DFT results

At the r2SCAN+rVV10 level, rhombohedral La₂O₃ (space group #148) shows a volume of the unit cell (hexagonal axes, Z = 6) of 559.4 Å³.
At the r2SCAN+rVV10 level, trigonal AlSc₂BiTe₅ (space group #156) shows a volume of the unit cell of 838.4 Å³ and a number of atoms in the cell of 27.
At the MACE-MPA-0 (machine-learned potential) level, cubic HgCd₃Te₄ (space group #215) shows a volume of the unit cell of 294.9 Å³ and a number of formula units Z of 1.
According to LDA, hexagonal AlCa₃ (space group #187) has a volume of the unit cell (4 atoms) of 129.8 Å³.
According to MACE-MPA-0 (machine-learned potential), monoclinic HgNa₂SiSSe₃ (space group #8) has a volume of the unit cell of 423.3 Å³ and a number of formula units Z of 2.
According to r2SCAN+rVV10, monoclinic Sn₃O₅Te (space group #4) has a volume of the unit cell (72 atoms) of 1165 Å³ and a volume per atom of 16.18 Å³.
At the r2SCAN level, orthorhombic BeZnS₂ (space group #26) shows a volume of the unit cell of 135.0 Å³ and a number of formula units Z of 2.
According to WC, tetragonal AuRbS₂ (space group #127) has a volume of the unit cell (8 atoms) of 204.1 Å³.
According to PBEsol, cubic AlKO₂ (space group #227) has a volume of the unit cell of 514.1 Å³ and a number of formula units Z of 8.
According to vdW-DF-cx, cubic In₂O₃ has a volume of the unit cell (80 atoms) of 1054 Å³.
At the HSE06 level, orthorhombic Ca₂NaGeO₄F (space group #62) shows a volume of the unit cell (Z = 4) of 500.4 Å³.
According to PET-OMAD-S (machine-learned potential), monoclinic ZnAg₂AsSeS₃ (space group #9) has a volume of the unit cell of 716.0 Å³, a number of atoms in the cell of 32 and a volume per atom of 22.37 Å³.
At the r2SCAN level, tetragonal BeLi₂SiO₄ (space group #82) shows a volume of the unit cell (Z = 2) of 140.2 Å³.
At the r2SCAN+rVV10 level, triclinic C₁₆H₁₇N₃O₄ (space group #2) shows a volume of the unit cell of 718.4 Å³, a number of formula units Z of 2 and a volume per atom of 8.980 Å³.
At the HSE06 level, monoclinic SrSb₂ (space group #11) shows a volume of the unit cell (Z = 2) of 193.3 Å³.
According to PBEsol, orthorhombic PbGaPtBaGe (space group #39) has a volume of the unit cell (Z = 4) of 474.5 Å³.
According to r2SCAN, tetragonal MnLaGe (space group #129) (remark: doubtful: it relaxed to a cell whose proportions differ from the given one's by over 8%) has a volume of the unit cell of 138.3 Å³ and a number of formula units Z of 2.
At the PBE level, MgCuW2O8 (space group P2) shows a volume of the unit cell (Z = 1) of 135.3 Å³.
At the rev-vdW-DF2 level, WPBr (space group P-6m2) shows a volume of the unit cell of 110.3 Å³ and a number of atoms in the cell of 6.
According to r2SCAN, orthorhombic Ni₄B₃ has a volume of the unit cell (28 atoms) of 229.9 Å³ and a volume per atom of 8.211 Å³.
At the r2SCAN level, cubic BeO (space group #223) shows a volume of the unit cell of 100.5 Å³ and a number of atoms in the cell of 12.
At the r2SCAN+U level, NaCoFeO4 (space group Pc) shows a volume of the unit cell (14 atoms) of 153.6 Å³ and a volume per atom of 10.97 Å³.
At the r2SCAN level, monoclinic AlGa₂B₃N₂As₄ (space group #8) shows a volume of the unit cell of 349.5 Å³, a number of atoms in the cell of 24 and a volume per atom of 14.56 Å³.
According to r2SCAN, orthorhombic NbNaB₂O₆ (space group #33) has a volume of the unit cell (Z = 4) of 508.8 Å³.